{"compound": "Os4Sb4TeS3", "space_group": "P1, no. 1", "method": "B3LYP", "remark": "doubtful: it includes the strain energy of another functional's geometry", "E_mix (ref. OsSbTe and OsSbS, both P21/c) [meV per atom]": 47.59}